Na2ZnF4(101) surface (Pbam); DFT (r2SCAN); specific surface energy: 0.52 J/m^2
YCo2BGe(100) surface (I4mm), 5.6-Å-thick slab; DFT-PBEsol; specific surface energy: 2.28 J/m^2
Ti4N(130) surface (Cmmm); DFT (r2SCAN); specific surface energy: 2.11 J/m^2
mitrofanovite Pt3Te4(0001) surface (R-3m); r2SCAN+D4; specific surface energy: 0.29 J/m^2
RuRh2Ga3(110) surface (P4/mmm), 8.5-Å-thick slab; HISS (remark: doubtful: it includes the strain energy of another functional's geometry); specific surface energy: 1.94 J/m^2
LaTa2Fe3 (P4/mmm), (101) surface, 11.6 Å film; DFT-PBEsol; specific surface energy: 2.47 J/m^2
ThNbGe2(101) surface (Pnma); r2SCAN+rVV10; specific surface energy: 1.54 J/m^2
Li2ZnF4(102) surface (P4_122); DFT (r2SCAN); specific surface energy: 0.64 J/m^2